First-principles data

With r²SCAN+rVV10, we obtain for CaBi2Te4 (calcium bismuth telluride) [No. 166] (at 300 K) a lattice thermal conductivity along the a axis within a single 100 nm grain of 2.0 W/(m K), a lattice thermal conductivity κ_L of an individual 100 nm crystallite along the b axis of 2.0 W/(m K) and a lattice thermal conductivity along the c axis within a single 100 nm grain of 0.50 W/(m K). With PET-OMat-S (machine-learned potential), we obtain for fluorite-type LuH2 [Fm-3m] (+1.5% shear strain between [001] and [110]) a frequency of the lowest Γ-point optical mode (negative values denote imaginary frequencies) of 962.9 1/cm. Calculations on MnUF6·3H2O [No. 15] with r²SCAN+U shifted to the HSE06 gap yield a direct absorption onset at α = 1 μm⁻¹ of 3.62 eV, a computed absorption threshold measured from the band-gap energy of 0.08 eV, a direct absorption onset at α = 10 μm⁻¹ of 7.34 eV, an α_dir(589 nm) of 0.00 per μm and a limiting efficiency of a 0.5-micrometre-thick solar cell based on the direct absorption spectrum of 0.5 %. Calculations on the Sr-Pd-Ga compound Sr4Pd2Ga3 [No. 12] with r2SCAN meta-GGA yield a L* (CIELAB colour) of 82, a redness (a*) of -2, a b* coordinate in CIELAB colour space of 14 and a C* of 14. Calculations on the Pr-Bi compound Pr2Bi [No. 139] with r²SCAN+rVV10 yield a wavelength of the dip in reflectivity of 660 nm and a minimum reflectance of the dip of 39 %. With r2SCAN meta-GGA, we obtain for Sc4TaN5 (scandium tantalum nitride) [No. 87] a mean atomic volume of 11.0 A^3/atom. Calculations on Cs2AuBrF8 [No. 71] with r²SCAN shifted to the HSE06 gap yield a direct absorption onset at α = 1 μm⁻¹ of 6.09 eV, a computed absorption threshold measured from the band-gap energy of 1.85 eV, a direct absorption onset at α = 10 μm⁻¹ of 6.24 eV, an α_dir(589 nm) of 0.00 per μm and a limiting efficiency of a 0.5-micrometre-thick solar cell based on the direct absorption spectrum of 0.0 %. With r²SCAN+U, we obtain for MnAl2O4 spinel [Fd-3m] (at 300 K) a median mean free path (MFP) of heat-conducting phonons of 58 nm, a thermal-conductivity-weighted median phonon group velocity of 4.1 km/s and a thermal-conductivity-weighted median phonon lifetime of 11 ps. Calculations on a-In2O3-Ga2O3 (molar ratio 81:19) with r²SCAN+rVV10 (remark: a learned potential made the glass) yield a ρ of 6.66 g/cm^3. With HSE06 hybrid DFT, we obtain for a neutral tin monovacancy (next to 4 Se and 2 Te) in PbSnSeTe [No. 25] (32-atom cell, from the pure elements) (remark: doubtful: it includes the strain energy of another functional's geometry) a defect formation energy of 1.16 eV. With PET-MAD-S 1.6 (machine-learned potential), we obtain for Sr2Sc [R-3m] a frequency of the lowest Γ-point optical mode (negative values denote imaginary frequencies) of 41.13 1/cm. With r2SCAN meta-GGA, we obtain for the Sr-Cu-Ga compound Sr2Cu5Ga4 [No. 69] an EFG V_zz (Sr) of -4.06 ×10²¹ V/m², a Sr quadrupolar asymmetry parameter η_Q of 0.96, a Sr quadrupolar coupling constant C_Q (absolute value) of 30.0 MHz, a highest-frequency Sr NQR line of 4.60 MHz, an EFG V_zz (Ga) of -7.97 ×10²¹ V/m² and a Ga quadrupolar asymmetry parameter η_Q of 0.31. With r2SCAN meta-GGA, we obtain for Nb4VB6 (niobium vanadium boride) [No. 65] a smallest boron–boron separation d_min of 1.71 angstrom, a minimum niobium–boron bond distance d_min of 2.34 angstrom and a minimum vanadium–boron bond distance d_min of 2.41 angstrom. With r2SCAN meta-GGA, we obtain for Fe2In [P-3m1] (on the lattice of Fe2Al) an average nearest-neighbor distance ⟨d_NN⟩ of 2.463 angstrom and an average distance from the In site to its 14 nearest neighbors of 2.674 angstrom. Calculations on the Sc-Pt-In compound ScPtIn [No. 189] with r2SCAN meta-GGA yield a ρ × λ (worst axis) of 22.0 ×10⁻¹⁶ Ω m². With r2SCAN meta-GGA, we obtain for Am2O2Cl [P-3m1] a computed bandgap energy of 0.00 eV. With r²SCAN+SOC, we obtain for n-type conduction in KCdSb (potassium cadmium antimonide) [No. 129] (remark: The undoped crystal's own electrons and holes change the coefficient by 10 μV/K or more up to 10¹⁹ per cm³ at 300 K, up to 10²⁰ at 600 K and up to 10²⁰ at 900 K, and the second set's often at heavier doping and lower temperature too. Those values hang on the gap, and on giving electrons and holes the same relaxation time. r2SCAN usually makes a gap too narrow. HSE06 gives these bands a gap of 0.14 eV) a thermopower at 600 K for a doping level of 1e+18 cm⁻³ of -39 μV/K, a thermopower at 600 K for a doping level of 1e+19 cm⁻³ of -45 μV/K and a thermopower at 600 K for a doping level of 1e+20 cm⁻³ of -67 μV/K. Calculations on the Ni-Zn compound Ni13Zn3 [No. 139] with r2SCAN meta-GGA yield a spin polarization of the current (negative for minority spin) of 69 %, a smallest principal plasma frequency of 4.65 eV, a max. eigenvalue of the ω_p tensor of 5.21 eV, a ρλ product of 10.2 10⁻¹⁶ Ω m², a resistivity × electron MFP, best axis of 9.1 10⁻¹⁶ Ω m² and a worst-axis ρλ product of 13.6 10⁻¹⁶ Ω m². Calculations on the InAlP (43.75% In)/AlAs heterojunction (substrate: GaAs(001)) with HSE06+SOC yield a valence-band edge of In0.4375Al0.5625P above that of AlAs of -0.263 eV, a computed band gap E_g of In0.4375Al0.5625P of 2.177 eV and a computed band gap E_g of AlAs of 1.971 eV. With HSE06 hybrid DFT, we obtain for a (100)-oriented surface of Ti3MoC4 (titanium molybdenum carbide) [No. 139] (4.3 Å film) a vacuum work function of 3.57 eV. With PET-MAD-S 1.6 (machine-learned potential), we obtain for Sn2Pb3Si3 (tin lead silicide) [No. 35] (+0.5% biaxial strain in the (001) plane) a frequency of the lowest Γ-point optical mode (negative values denote imaginary frequencies) of 24.45 1/cm. With r²SCAN+U, we obtain for Sr2FeRhO6 (strontium iron rhodium oxide) [No. 225] a Sr 4d partial density of states at the Fermi level per eV per Sr atom of 0.041, a Fe 3d partial density of states at the Fermi level per eV per Fe atom of 0.092, a Rh 4d partial density of states at the Fermi level per eV per Rh atom of 1.24 and an O 2p partial density of states at the Fermi level per eV per O atom of 0.19. With DFT (PBEsol), we obtain for the W-Rh compound W3Rh5 [No. 38] (at 3 GPa) a frequency of the lowest Γ-point optical mode (negative values denote imaginary frequencies) of 103.2 1/cm. With HSE06 hybrid DFT, we obtain for Sr6Y2Ga4O15 [C2] a computed bandgap energy of 5.23 eV. Calculations on stannite Cu2ZnSnS4 (at 300 K) with r2SCAN meta-GGA yield a third-order force as a percentage of the second-order force for classical thermal displacements of 21, a percent of heat-carrying phonon scattering due to four-phonon processes of 19 and an off-diagonal contribution to lattice thermal conductivity in percent of 2. Calculations on IrNiCuAl3 [P4mm] with SevenNet-l3i5 (machine-learned potential) yield a Γ-point frequency of the computational cell's topmost phonon branch of 371.9 1/cm. With r2SCAN meta-GGA, we obtain for KLi6PtO6 (potassium lithium platinum oxide) [No. 166] a DOS at E_F with SOC of 0.19 per eV per atom and a SOC-corrected cohesive energy of 4.02 eV atom⁻¹. With r2SCAN meta-GGA, we obtain for Nb3Al2N (niobium aluminum nitride) [No. 213] an unscreened Drude ħω_p of 1.87 eV, a lowest plasmon frequency of 19.59 eV, a percentage of solar radiation absorbed by an opaque slab of 43 %, a light transmittance τ_v of a 10 nm layer of 23 % and a mean ε2 over 800–2500 nm (interband only, no Drude term) of 44. Calculations on HgIn2Te2 [P21/m] with r²SCAN+rVV10 yield an absorptive part of the interband relative permittivity at 3 eV of 14 and an absorptive part of the interband relative permittivity at 5 eV of 6.6. Calculations on Ba3SrNb2O9 [P-3m1] with r2SCAN meta-GGA yield an electron eff. mass (ab plane) of 0.98 m0 and an electron effective mass along c of 1.1 m0. With r²SCAN+U, we obtain for Cs3Li2PuBr9 (cesium lithium plutonium bromide) [No. 164] an EFG V_zz (Li) of 0.12 ×10²¹ V/m², a Li quadrupolar asymmetry parameter η_Q of 0.00, a Li quadrupolar coupling constant C_Q (absolute value) of 0.116 MHz and a highest-frequency Li NQR line of 0.058 MHz. Calculations on Ga4NAs2Sb [No. 121] with MACE-MPA-0 (machine-learned potential) yield a Hill shear modulus of 30.59 GPa, a Hill-averaged Young's modulus of 78.50 GPa, a stiffness matrix element C11 of 94.02 GPa, a stiffness matrix element C12 of 46.98 GPa, a stiffness matrix element C13 of 45.45 GPa and a stiffness matrix element C33 of 80.69 GPa.